Computed values

- HfCu<sub>3</sub>S<sub>4</sub> (P-43m): vdW-DF2 unit cell volume 195.0 Å³, number of atoms in the cell 8, volume per atom 24.37 Å³
- CdSnSb2 (P3m1): optB88-vdW unit cell volume 149.3 Å³, number of formula units Z 1
- ZrGeO<sub>4</sub> (I-4m2): rigid-ion Morse (force field) (remark: doubtful: it relaxed to a cell whose proportions differ from the given one's by over 8%) unit cell volume 147.9 Å³, number of formula units Z 2
- Sr<sub>2</sub>PbS<sub>3</sub> (P-3m1): PET-OMat-S (machine-learned potential) unit cell volume 166.3 Å³, number of formula units Z 1, volume per atom 27.72 Å³
- Sr<sub>8</sub>Au<sub>2</sub>P (P-1): r²SCAN unit cell volume 473.8 Å³, number of formula units Z 1
- SnTi2S5Se (Cm): rVV10 unit cell volume (18 atoms) 393.8 Å³
- PtPdSi2 (Pmc21): SevenNet-0 (machine-learned potential) unit cell volume (Z = 2) 122.3 Å³, volume per atom 15.29 Å³
- KNCO (R3m): GGA-PBEsol unit cell volume (hexagonal axes, 12 atoms) 236.9 Å³
- In<sub>5</sub>B<sub>6</sub> (C2/m): r²SCAN unit cell volume (Z = 4) 749.3 Å³
- CuHgSCl (P2/m): r2SCAN+D4 unit cell volume 352.0 Å³, number of formula units Z 4
- Rb<sub>3</sub>NbSe<sub>4</sub> (I-43m): r2SCAN+rVV10 unit cell volume 558.2 Å³, number of formula units Z 2, volume per atom 34.89 Å³
- alpha-ZrNI (Pmmn): r2SCAN+rVV10 unit cell volume (6 atoms) 145.6 Å³, volume per atom 24.26 Å³
- MgIrIn<sub>2</sub> (P4<sub>2</sub>/mnm): r²SCAN unit cell volume (Z = 4) 349.1 Å³
- Ca<sub>16</sub>Al<sub>24</sub>Cr<sub>3</sub>WO<sub>64</sub> (I-4): r²SCAN unit cell volume 3210 Å³, number of atoms in the cell 216
- half-Heusler TaFeSb (F-43m): MACE-MPA-0 (machine-learned potential) unit cell volume 206.0 Å³, number of formula units Z 4
- Ta<sub>6</sub>Ru<sub>7</sub> (R-3m): r²SCAN unit cell volume (hexagonal axes) 614.7 Å³, number of formula units Z 3, volume per atom 15.76 Å³
- LaHfSn (P4/nmm): r²SCAN unit cell volume (Z = 2) 172.8 Å³
- Mg2NiTa2O8 (C2/c): r²SCAN unit cell volume (52 atoms) 566.8 Å³
- In<sub>2</sub>BSb<sub>3</sub> (P3m1): PET-MAD-S 1.6+D3(BJ) (machine-learned potential) unit cell volume 342.5 Å³, number of formula units Z 2
- NiIr2F9 (P321): r2SCAN+U unit cell volume (12 atoms) 153.6 Å³
- LaTaO<sub>4</sub> (P2/c): r2SCAN+rVV10 unit cell volume (Z = 2) 164.0 Å³, volume per atom 13.66 Å³
- Sr<sub>4</sub>Te<sub>3</sub> (R-3m): HSE unit cell volume (hexagonal axes, Z = 3) 865.9 Å³, volume per atom 41.23 Å³
- CaIn<sub>2</sub>S<sub>4</sub> (Imma): r²SCAN unit cell volume (Z = 4) 677.9 Å³, volume per atom 24.21 Å³
- LaY(BO3)2 (Pmn21): HSE unit cell volume 230.8 Å³, number of formula units Z 2